Simulation summary

TiZn2 Laves phase
functional: DFT (r2SCAN)
formation energy: -0.29 eV atom⁻¹

Bi2(CO3)3 (I213)
functional: DFT (r2SCAN)
formation energy: -1.43 eV atom⁻¹

Y2PTe (No. 166)
functional: r²SCAN+rVV10
formation energy: -1.82 eV atom⁻¹

In3Ga2AsSb4 (No. 160)
functional: DFT (LDA)
remark: doubtful: it includes the strain energy of another functional's geometry
formation energy: -0.10 eV atom⁻¹

Os2OCl8 (No. 12)
functional: r²SCAN+rVV10
formation energy: -0.71 eV atom⁻¹

La3SnC (I4mm)
functional: DFT (LDA)
remark: doubtful: it includes the strain energy of another functional's geometry
formation energy: -0.21 eV atom⁻¹

YScNi2Sb2 (No. 6)
functional: DFT (r2SCAN)
formation energy: -0.97 eV atom⁻¹

Ag2Au6Sb (No. 12)
functional: DFT (r2SCAN)
formation energy: 0.05 eV atom⁻¹

MnPSe3 (R-3)
functional: DFT-PBE
formation energy: -0.27 eV atom⁻¹

Mg2Cd2TeSe3 (No. 5)
functional: HSEsol
formation energy: -0.99 eV atom⁻¹

Fr2PdBi2 (Cmcm)
functional: r²SCAN+rVV10
formation energy: -0.46 eV atom⁻¹

Y6FeBi2 (No. 189)
functional: r²SCAN+rVV10
formation energy: -0.52 eV atom⁻¹

ZrNiP2 (No. 62)
functional: DFT (r2SCAN)
formation energy: -0.97 eV atom⁻¹

KRb2P (No. 225)
functional: hybrid DFT (HSE06)
formation energy: -0.10 eV atom⁻¹

Cd2SnSiBi4 (No. 82)
functional: DFT-PBEsol
formation energy: 0.18 eV atom⁻¹

La4Al3In (No. 12)
functional: hybrid DFT (HSE06)
formation energy: -0.53 eV atom⁻¹